Calculated properties

DFT (PBEsol) predicts that AuCuSb (P2_13) has a cell volume V (12 atoms) of 229.1 Å³ and a volume per atom of 19.09 Å³.
r2SCAN meta-GGA predicts that MgBH3 (Pnma) has a cell volume V of 178.2 Å³, a number of formula units Z of 4 and a volume per atom of 8.910 Å³.
PET-MAD-S 1.6 (machine-learned potential) gives Ba4AgP (P2/m) a cell volume V (Z = 1) of 299.3 Å³.
DFT-LDA gives Ti2CoGe (F-43m) a cell volume V (16 atoms) of 211.8 Å³ and a volume per atom of 13.24 Å³.
HSE06 hybrid DFT predicts that La3Tl2Ga (P-3m1) has a cell volume V (6 atoms) of 179.8 Å³.
DFT-LDA gives Ba2GaO4 (I4/mmm) a cell volume V of 202.5 Å³ and a number of formula units Z of 2.
r2SCAN meta-GGA predicts that double perovskite SFMO (I4/m) has a cell volume V (Z = 2) of 245.1 Å³.
HSE06 hybrid DFT gives Sn2Ge2SSe3 (R3m) a cell volume V (hexagonal axes) of 599.1 Å³ and a number of formula units Z of 3.